Simulation summary

We ran PET-MAD-S 1.6+D3(BJ) (machine-learned potential) on CdHgMgS3 (C222_1, #20) and found that its ΔE_f is -0.94 eV atom⁻¹.
When F6Fr2HgRb (Fm-3m, #225) is calculated with r2SCAN, the magnetization M is 0.10 Bohr magnetons per atom.
We ran r2SCAN on IrLiO6Te (P-31c, #163) and found that its ⟨V_Bader⟩(Li) is 3.5 Å^3, its ⟨V_Bader⟩(Ir) is 11.4 Å^3, its ⟨V_Bader⟩(Te) is 9.1 Å^3 and its ⟨V_Bader⟩(O) is 13.6 Å^3.
We ran r2SCAN on SrPdO(AsO4) (C2/c) and found that its logarithmic derivative of the magnetic moment with respect to volume is 0.11 and its bulk modulus B is 59.1 GPa.
We ran r2SCAN on Ge2MgPt2Y (P-3m1, #164) and found that its Fermi-level DOS projected onto Y 4d orbitals (per eV per Y atom) is 0.61, its Fermi-level DOS projected onto Pt 5d orbitals (per eV per Pt atom) is 0.25, its Fermi-level DOS projected onto Ge 4s orbitals (per eV per Ge atom) is 0.025 and its Fermi-level DOS projected onto Ge 4p orbitals (per eV per Ge atom) is 0.44.
We ran r2SCAN+U on InPuF6 (Fm-3m) and found that its V_zz at the In nucleus is -1.52 ×10²¹ V/m², its asymmetry parameter of the electric field gradient at In is 0.00, its magnitude of the In quadrupole coupling constant is 28.3 MHz, its frequency of the uppermost In NQR line is 4.72 MHz, its V_zz at the F nucleus is 9.34 ×10²¹ V/m² and its asymmetry parameter of the electric field gradient at F is 0.01.
We ran HSE06 on Ba2LaTaO6 (P21/c) and found that its optical permittivity ε_opt is 4.07, its refractive index n is 2.02, its linear birefringence is 0.016, its reflectance R (hν < E_g) is 0.114 and its electronic dipole polarizability is 19.6 Å³ per formula unit.
When F2H4K3Rb3 (C2, #5) is calculated with vdW-DF2, the CBM effective mass is 0.64 mₑ.
We ran r2SCAN+rVV10 on O6Se2Te (R3, #146) and found that its ⟨V_Bader⟩(Te) is 13.8 Å^3, its ⟨V_Bader⟩(Se) is 15.5 Å^3 and its ⟨V_Bader⟩(O) is 15.4 Å^3.
When As4BeMgSn2 (I-4, #82) is calculated with HSE06, the theoretical electronic band gap is 1.25 eV.
When P4/mmm MnPd(001) on Pnma CaZrO3(010) is calculated with r2SCAN+rVV10 (remark: this method failed a lab check: work of separation), the W_sep is 1.65 J m⁻².
We ran r2SCAN+rVV10 on Ca2Cu2Ge2La (R-3m, #166) and found that its shear modulus of elasticity is 22.0 GPa, its elastic modulus is 55.6 GPa, its negative ratio of transverse to axial strain is 0.26, its ρ is 4.62 g/cm3, its bulk modulus B is 35.6 GPa and its universal elastic anisotropy index is 1.8.
We ran r2SCAN on Ca3P4 (Fdd2, #43) and found that its NLO coefficient d_powder is 20.8 pm/V, its maximum SHG coefficient d for parallel pump and harmonic polarizations is 34.8 pm/V and its Miller's rule coefficient Δ is 0.033 pm/V.
We ran PBE+D3 on CdI2-type HfTe2 and found that its longitudinal sound speed is 2.77 km s⁻¹, its shear-wave speed is 1.71 km s⁻¹ and its θ_D is 180 K.
When N on Te's site in MgCdTe2 (Cm) (site 2a at 0.81 0 0.93, in the growth that favours it most) is calculated with r2SCAN+rVV10 with HSE06 band edges (remark: further charges may be stable), the formation energy (E_F = E_g/2) is 1.82 eV.
When the 121Sb Mössbauer spectrum of Ba3In2Sb4 (C2/c) is calculated with r2SCAN+rVV10, the average isomer shift relative to InSb is 0.53 mm/s.
When a (100)-oriented surface of Ge2InPd7 (I4/mmm, #139) (thickness t = 8.0 Å) is calculated with rev-vdW-DF2 (remark: doubtful), the D(E) averaged from about 0.2 eV below to about 0.2 eV above E_F is 0.336 states/eV per atom.
We ran r2SCAN on Ag3K4O6 (C2/m, #12) and found that its CBM effective mass is 9.50 mₑ.
We ran r2SCAN on C3Nb2Zr (Immm, #71) and found that its V_zz at the Zr nucleus is -2.27 ×10²¹ V/m², its asymmetry parameter of the electric field gradient at Zr is 0.70, its magnitude of the Zr quadrupole coupling constant is 9.65 MHz, its frequency of the uppermost Zr NQR line is 2.68 MHz, its V_zz at the Nb nucleus is -1.22 ×10²¹ V/m² and its asymmetry parameter of the electric field gradient at Nb is 0.84.
We ran r2SCAN on a (301)-oriented surface of Ni8Pd (I4/mmm, #139) (terminated by Ni8Pd over Ni8Pd) and found that its tensile surface stress τ averaged over in-plane directions is 2.0 N/m.
We ran r2SCAN on MnSiSm (P4/nmm, #129) (remark: only rough, in a semimetal) and found that its ratio of the second-largest to the largest principal plasma energy is 0.87.
When holes in Cl6Cs2LiSc (R-3m, #166) is calculated with r2SCAN with spin–orbit coupling, the peak τ-scaled power factor σS²/τ at 300 K is 7.7 ×10¹⁰ W/(m K² s), the peak τ-scaled power factor σS²/τ at 600 K is 16 ×10¹⁰ W/(m K² s) and the peak τ-scaled power factor σS²/τ at 900 K is 20 ×10¹⁰ W/(m K² s).
When NbNi2Rh (Pmmn, #59) is calculated with r2SCAN, the magnitude of the Ni quadrupole coupling constant is 2.11 MHz, the frequency of the uppermost Ni NQR line is 1.08 MHz, the V_zz at the Rh nucleus is 8.95 ×10²¹ V/m² and the asymmetry parameter of the electric field gradient at Rh is 0.16.
When Al8Cu4Hf (I4/mmm, #139) is calculated with r2SCAN, the interband imaginary permittivity ε″ at 3 eV is 24 and the interband imaginary permittivity ε″ at 5 eV is 7.3.